We ran r2SCAN+rVV10 on C$_{15}$H$_{15}$N$_3$OS [P$\bar{1}$] and found that its unit cell volume (70 atoms) is 657.3 Å³. We ran MACE-MPA-0+D3(BJ) (machine-learned potential) on Cs2Au2I3Cl3 [Fmm2] and found that its unit cell volume is 1486 Å³ and its number of formula units Z is 4. We ran PBE+D3(BJ) on As$_2$STe$_2$ [R3m] and found that its unit cell volume (hexagonal axes) is 359.2 Å³ and its number of formula units Z is 3. When half-Heusler NbRuSb [F$\bar{4}$3m] is calculated with PBEsol, the unit cell volume is 229.6 Å³ and the number of formula units Z is 4. When NdNiAl [P$\bar{6}$2m] is calculated with r2SCAN, the unit cell volume (Z = 3) is 173.3 Å³ and the volume per atom is 19.26 Å³. We ran r2SCAN+U on Ni$_2$HfO$_4$ [P2/c] and found that its unit cell volume is 741.3 Å³, its number of formula units Z is 10 and its volume per atom is 10.59 Å³. We ran r2SCAN on cesium platinide (Cs$_2$Pt) [P6$_3$/mmc] and found that its unit cell volume is 228.2 Å³ and its number of formula units Z is 2. When Ce$_4$O$_4$S$_3$ [Pbam] is calculated with r2SCAN, the unit cell volume (Z = 2) is 399.7 Å³. When Zn$_3$Si$_2$GeP$_6$ [C2] is calculated with r2SCAN+SOC, the unit cell volume (24 atoms) is 460.5 Å³. When platinum diphosphide (PtP$_2$) [R$\bar{3}$m] is calculated with r2SCAN+D4, the unit cell volume (hexagonal axes, 9 atoms) is 154.6 Å³ and the volume per atom is 17.18 Å³. When VFe4AlSn2 [R-3m] is calculated with r2SCAN, the unit cell volume (hexagonal axes, 24 atoms) is 310.6 Å³. We ran revPBE on half-Heusler yttrium platinum antimonide and found that its unit cell volume (12 atoms) is 294.8 Å³. We ran PBE on germanium nitride (Ge$_3$N$_4$) [P31c] and found that its unit cell volume (28 atoms) is 357.8 Å³. We ran r2SCAN+rVV10 on Al$_2$TeS$_2$ [I4$_1$md] and found that its unit cell volume (Z = 4) is 503.4 Å³ and its volume per atom is 25.17 Å³. We ran r2SCAN+D3(BJ) on C$_6$H$_4$BCl$_3$N$_2$Te [C2/m] and found that its unit cell volume (Z = 4) is 996.5 Å³. We ran HSE06 on SrCaSi [F-43m] and found that its unit cell volume (12 atoms) is 406.4 Å³ and its volume per atom is 33.86 Å³.